compound; symmetry; case; theory; remark; result
Zn2WO4; C2/c; Re on W's site; r²SCAN with HSE06 band edges; -; "relaxation energy (electron capture at charge 0) 0.60 eV; mean phonon energy (electron capture at charge 0) 75 meV; lower bound on the Huang Rhys factor (electron capture at charge 0) 8.0"
Zr3Ti3Al2Si; P-62m; -; PET-OMAD-S (machine-learned potential); -; energy of formation -0.48 eV per atom
Ba5Ti4TaO15; Cmmm; -; r²SCAN+U; -; energy of formation -3.40 eV per atom
AgCu; P63/mmc; on the lattice of SnCu; PET-OMat-S (machine-learned potential); -; lowest optical phonon at the zone centre (negative if imaginary) 53.78 cm⁻¹
NaMgRhF6; P-31c; -; r²SCAN; -; distance to the next valence band 0.00 eV
CsICl2 (cesium dichloroiodate); R-3m; -; r²SCAN+rVV10 shifted to the HSE06 gap; -; "theoretical onset above band gap 0.35 eV; onset of direct absorption at 10 per μm 5.11 eV; direct absorption at 589 nm 0.00 per μm; efficiency of an ideal solar cell 0.5 μm thick by direct absorption 0.1 %"
C3F4; Pbcn; -; r²SCAN+rVV10; -; energy of formation -0.81 eV per atom
La8GeSb3Te4; R-3m; antimony-121 Mössbauer spectra; r²SCAN+rVV10; -; "isomer shift against InSb (Sb) 1.19 mm/s; quadrupole coupling (Sb) -0.78 mm/s; field gradient Vzz (Sb) 1.78 ×10²¹ V/m²; field gradient's asymmetry (Sb) 0.49"
HfCu2Al; Fm-3m; on the lattice of TiCu2Al; r²SCAN+SOC; -; "density of states within about 0.2 eV of the Fermi level 0.264 states/eV per atom; mean Fermi velocity 8.396 10⁵ m/s"
MgTa2N3; P63/mcm; -; PBEsol+DMFT at 600 K; -; magnetic ions' share of the states at the poorer edge of the gap by DMFT, taken as 0 if there is no gap or a wide band sets it 0.00 %
YFeNiSi2; I-4m2; -; r²SCAN; -; "elastic constant (C11) 230 GPa; elastic constant (C12) 68.5 GPa; elastic constant (C13) 85.6 GPa; elastic constant (C33) 217 GPa; elastic constant (C44) 96.5 GPa; elastic constant (C66) 73.6 GPa"
LaPt2Sb2; P4/nmm; -; r²SCAN; -; "nearest neighbours (Pt–Sb) 2.60 Å; nearest neighbours (La–Pt) 3.41 Å"
ZrCo4Cu; F-43m; Cd at the Cu position, 1 in 4; PBEsol+DMFT; -; "largest lasting moment of a d shell in the paramagnet 0.574 μB; largest instantaneous moment of a d shell 1.527 μB"
CH4; I-43m; at 1 GPa; vdW-DF; -; volume 8.9 Å³ per atom
Ba2TiO4 (010) [P21/c] on a MgB7 (001) [Imma] substrate; -; -; r²SCAN+rVV10 with HSE06 band edges; -; "valence offset (film less substrate) -2.63 eV; conduction offset (film less substrate) 0.981 eV"
ZrO2 (001) [P42/nmc] with a Nb2Se (001) [C2/m] overlayer; -; -; r²SCAN+rVV10 with HSE06 band edges; this method failed a lab check: a barrier's change between two metals on one substrate; "electron barrier 0.86 eV; hole barrier 4.84 eV"